Computed values

Within HSE06, Ti5CoIn2N2 (space group I4/mmm) (remark: not the ground state) is found to have a net moment per formula unit of 3.50 μB.
Within LDA, As1 Br1 Cr1 (space group P3m1) (remark: another spin order may be lower) is found to have a total spin moment per formula unit of 2.06 μB.
Within r2SCAN+rVV10, F6 In1 Rb2 Sc1 (space group Fm-3m) is found to have a magnetic moment of 0.00 μB/formula unit.
Within r2SCAN+rVV10, Mn1 N2 Se2 (space group P-3m1) (remark: another spin order may be lower) is found to have a magnetic moment per formula unit of 3.00 μB.